First-principles data

r2SCAN+rVV10 gives monoclinic La$_{4}$GaTeSe$_{2}$ (P2/m) a field gradient Vzz (Ga) of 4.83 ×10²¹ V/m², a field gradient's asymmetry (Ga) of 0.16, a quadrupole coupling size (Ga) of 20.0 MHz, a highest NQR line (Ga) of 10.0 MHz, a field gradient Vzz (Te) of 3.50 ×10²¹ V/m² and a field gradient's asymmetry (Te) of 0.95.
r²SCAN predicts that cubic ScGa$_{7}$ (Fm$\bar{3}$m) has a field gradient Vzz (Sc) of 0.00 ×10²¹ V/m².
r²SCAN gives hexagonal niobium arsenide (P6$_{3}$/mmc) a field gradient Vzz (Nb) of -2.40 ×10²¹ V/m², a field gradient's asymmetry (Nb) of 0.00, a quadrupole coupling size (Nb) of 18.5 MHz, a highest NQR line (Nb) of 3.09 MHz, a field gradient Vzz (As) of -2.23 ×10²¹ V/m² and a field gradient's asymmetry (As) of 0.00.
r²SCAN predicts that tetragonal Ni$_{9}$InSb$_{2}$ (P4/mmm) has a field gradient Vzz (In) of 0.64 ×10²¹ V/m², a field gradient's asymmetry (In) of 0.00, a quadrupole coupling size (In) of 12.0 MHz, a highest NQR line (In) of 2.00 MHz, a field gradient Vzz (Sb) of 0.17 ×10²¹ V/m² and a field gradient's asymmetry (Sb) of 0.00.
r²SCAN gives Ti4CuAuN2 (P-6m2) a field gradient Vzz (Cu) of -7.06 ×10²¹ V/m², a field gradient's asymmetry (Cu) of 0.00, a quadrupole coupling size (Cu) of 37.6 MHz, a highest NQR line (Cu) of 18.8 MHz, a field gradient Vzz (N) of -0.21 ×10²¹ V/m² and a field gradient's asymmetry (N) of 0.00.
r²SCAN gives orthorhombic TiNiRuZn (Pmmm) a field gradient Vzz (Zn) of -3.00 ×10²¹ V/m², a field gradient's asymmetry (Zn) of 0.57, a quadrupole coupling size (Zn) of 8.86 MHz and a highest NQR line (Zn) of 2.52 MHz.
r2SCAN+U predicts that rhombohedral InAlCr$_{2}$O$_{6}$ (R3) has a field gradient Vzz (In) of 7.52 ×10²¹ V/m², a field gradient's asymmetry (In) of 0.00, a quadrupole coupling size (In) of 140 MHz, a highest NQR line (In) of 23.4 MHz, a field gradient Vzz (Al) of 0.57 ×10²¹ V/m² and a field gradient's asymmetry (Al) of 0.00.
r2SCAN+rVV10 gives monoclinic Ra$_{2}$N$_{2}$I (C2/c) a field gradient Vzz (I) of 8.97 ×10²¹ V/m², a field gradient's asymmetry (I) of 0.44, a quadrupole coupling size (I) of 149 MHz and a highest NQR line (I) of 43.2 MHz.
r²SCAN predicts that orthorhombic NbRh$_{3}$Sn$_{2}$ (Imma) has a field gradient Vzz (Nb) of -1.41 ×10²¹ V/m², a field gradient's asymmetry (Nb) of 0.19, a quadrupole coupling size (Nb) of 10.9 MHz and a highest NQR line (Nb) of 1.81 MHz.
r2SCAN+U predicts that monoclinic sodium iron double molybdate (C2/c) has a field gradient Vzz (Na) of 0.52 ×10²¹ V/m², a field gradient's asymmetry (Na) of 0.65, a quadrupole coupling size (Na) of 1.30 MHz, a highest NQR line (Na) of 0.694 MHz, a field gradient Vzz (Fe) of 1.75 ×10²¹ V/m² and a field gradient's asymmetry (Fe) of 0.80.
r²SCAN predicts that monoclinic CsAuH$_{4}$ (C2/c) has a field gradient Vzz (Cs) of 1.55 ×10²¹ V/m², a field gradient's asymmetry (Cs) of 0.12, a quadrupole coupling size (Cs) of 0.129 MHz and a highest NQR line (Cs) of 0.028 MHz.
r²SCAN predicts that rhombohedral Sc$_{2}$HfCo$_{9}$ (R$\bar{3}$m) has a field gradient Vzz (Sc) of 0.38 ×10²¹ V/m², a field gradient's asymmetry (Sc) of 0.00, a quadrupole coupling size (Sc) of 2.03 MHz, a highest NQR line (Sc) of 0.435 MHz, a field gradient Vzz (Hf) of 21.5 ×10²¹ V/m² and a field gradient's asymmetry (Hf) of 0.00.
r²SCAN gives hexagonal Hf$_{6}$CoTe$_{2}$ (P$\bar{6}$2m) a field gradient Vzz (Co) of 4.36 ×10²¹ V/m², a field gradient's asymmetry (Co) of 0.00, a quadrupole coupling size (Co) of 44.3 MHz, a highest NQR line (Co) of 9.49 MHz, a field gradient Vzz (Te) of -9.98 ×10²¹ V/m² and a field gradient's asymmetry (Te) of 0.00.
r²SCAN predicts that orthorhombic Ag$_{2}$O(SeO$_{4}$) (Pnnm) has a field gradient Vzz (Se) of 7.14 ×10²¹ V/m² and a field gradient's asymmetry (Se) of 0.46.
r2SCAN+rVV10 predicts that Ruddlesden-Popper Rb$_{3}$Cd$_{2}$Cl$_{7}$ has a field gradient Vzz (Cd) of -2.37 ×10²¹ V/m² and a field gradient's asymmetry (Cd) of 0.00.
r²SCAN gives tetragonal Ca$_{2}$Ir$_{5}$InB$_{2}$ (P4/mbm) a field gradient Vzz (Ca) of 4.27 ×10²¹ V/m², a field gradient's asymmetry (Ca) of 0.26, a quadrupole coupling size (Ca) of 4.21 MHz, a highest NQR line (Ca) of 0.896 MHz, a field gradient Vzz (In) of 8.59 ×10²¹ V/m² and a field gradient's asymmetry (In) of 0.00.